First-principles data

A (111)-oriented surface of fluorite europium difluoride (terminated by F over Eu) was studied in r2SCAN, where its tensile surface stress averaged over directions equals 1.0 N/m.
MnCrSb2O8 in Cmmm was studied in r²SCAN+U, where its electron mass (along c) equals 2.2 m_e, its electron mass (along b) equals 8.3 m_e and its electron mass (along a) equals 8.7 m_e.
Hole transport in Sr6Te3SeS2 in C2/m was studied in r²SCAN with spin–orbit coupling, where its Seebeck coefficient at 300 K (doping 1e+18 per cm³) equals 410 μV/K, its Seebeck coefficient at 300 K (doping 1e+19 per cm³) equals 220 μV/K, its Seebeck coefficient at 300 K (doping 1e+20 per cm³) equals 82 μV/K and its Seebeck coefficient at 300 K (doping 1e+21 per cm³) equals 36 μV/K.
Mn2Ti3N5 in Immm was studied in r2SCAN, where its largest atomic moment equals 3.37 μB, its magnetisation equals 0.00 T, its size of the spin polarisation at Fermi level equals 0.00 % and its lead of parallel spins over the best other order equals -25 meV per magnetic atom.
Within r²SCAN+rVV10, the 155Gd Mössbauer resonance in C2H7GdO8S in P-1 is found to have an isomer shift against a source in SmPd3 (Gd) of 0.62 mm/s, a quadrupole coupling (Gd) of 2.43 mm/s, a field gradient Vzz (Gd) of 5.52 ×10²¹ V/m² and a field gradient's asymmetry (Gd) of 0.48.
LuNi4P2 in P4_2/mnm was studied in r2SCAN, where its permittivity at 633 nm (ε1) equals -3.7 and its permittivity at 633 nm (ε2) equals 14.
Silver dissolved at low concentration in MAX-phase Zr2InN was studied in r2SCAN (remark: it replaces In), where its heat of solution at saturation equals 0.35 eV and its change of volume equals -0.9 Å³ per solute atom.
TiWS3Se in P3m1 was studied in GFN1-xTB (tight binding) (remark: doubtful: it relaxed to a cell whose proportions differ from the given one's by over 8%), where its lowest optical phonon at the zone centre (negative if imaginary) equals 16.75 cm⁻¹.
Within HSE06, F-43m AlSb(110) on F-43m InAs(110), fit 2 (remark: this method missed its lab check) is found to have a valence offset (film less substrate) of 0.27 eV and a conduction offset (film less substrate) of 1.54 eV. Experiment gives the interface of AlSb with InAs a valence band offset of 0.18 eV (in size, film, strained InAs grown on AlSb, X-ray photoemission spectroscopy) and a conduction band offset of 1.35 eV (AlSb's edge is the higher, InAs Gamma minimum to AlSb X minima).
Ta4N5 in I4/m (temperature: 300 K) was studied in r2SCAN, where its cubic forces at classical thermal displacements percent of harmonic equals 13, its four phonon percent of heat carrying phonons scattering equals 9 and its tunnelling percent of conductivity equals 1.
HfZrTiS6 in R3 was studied in HSE06+D3(BJ), where its computed band gap equals 1.1 eV.
C2H4N8O2Rb2 in P2_1/c was studied in r²SCAN+rVV10, where its hole mass (along a) equals 1.7 m_e.